HSE06 gives Ba2TaSe2S2 in No. 139 a largest magnitude of the magnetisation integrated over one Ta-centred atomic sphere of 0.31 Bohr magnetons. r2SCAN with hybrid band edges predicts that the 4H-SiC–a-Hf0.8Sr0.2O1.8 interface (remark: a learned potential made the glass; this method failed a lab check: barrier for electrons) has an E_c(Hf0.8Sr0.2O1.8) - E_c(4H-SiC) of 0.887 eV. r2SCAN with HSE06 band edges predicts that a crystalline MoNbC2 gate electrode on a-HfO2 (remark: a learned potential made the glass; doubtful) has a p-type SBH of 3.647 eV. Meep, on r2SCAN+U with the gap of HSE06 predicts that Ba2CuSi2O7 in No. 113 has a polarization extinction ratio (PER) of the wire grid at 365 nm of 0.0 dB and a TM transmittance of the wire-grid polarizer at 365 nm of 96 %. LDA predicts that Al5P3As2 in No. 5 has a theoretical energy gap of 1.43 eV. r2SCAN predicts that MgAgZn in No. 74 (remark: metallic, and in good metals electrons carry most of the heat) has a carrier thermal conductivity at 300 K according to the Wiedemann–Franz law of 87 W/m·K, a B/G ratio of 1.74, a P-wave velocity V_P of 4.80 km s⁻¹, a transverse speed of sound of 2.74 km s⁻¹, an average acoustic velocity of 3.05 km s⁻¹, a Debye temperature T_D of 350 K and an amorphous limit of the lattice thermal conductivity of 0.85 W/m·K. r2SCAN predicts that CsC10 in No. 204 has a density of states effective mass for electrons of 7.9 m₀, a conduction-band effective DOS at 300 K of 5.5e+20 per cm³, a gap to the next-higher conduction band of 0.00 eV, a m_h* of 4.5 m₀, a density of states effective mass of holes of 8.7 m₀ and an effective density of states for holes at T = 300 K of 6.5e+20 per cm³. r2SCAN predicts that tetragonal BaWO4 has a Froehlich coupling parameter of the electron polaron of 5.31, an electron polaron stabilization energy of 224 meV, a hole–LO-phonon Fröhlich coupling α_h of 7.83 and a ⟨ħω_LO⟩ of 39 meV. HSE06 + spin-orbit coupling gives holes in Y3NTe3 in P21/c a thermopower S with 1e+18 carriers/cm³ at 900 K of 544 uV/K, a thermopower S with 1e+19 carriers/cm³ at 900 K of 349 uV/K, a thermopower S with 1e+20 carriers/cm³ at 900 K of 173 uV/K and a thermopower S with 1e+21 carriers/cm³ at 900 K of 60 uV/K. r2SCAN gives SrIrGa3Al in No. 51 an average Bader volume of Sr of 18.9 Å³, an average Bader volume of Ir of 28.5 Å³, an average Bader volume of Ga of 20.5 Å³ and an average Bader volume of Al of 8.0 Å³. r2SCAN + spin-orbit coupling gives K2Y2TiS6 in No. 12 a spin-splitting energy ΔE (VB) of 0.00 meV, a valence-band spin-splitting constant of 0.00 eV Å, a spin-orbit-induced spin splitting in the conduction band of 0.00 meV and a conduction-band spin-splitting coefficient α of 0.00 eV Å. r2SCAN+U gives Li2CuNiO4 in No. 15 a net magnetization of 0.00 μB per atom.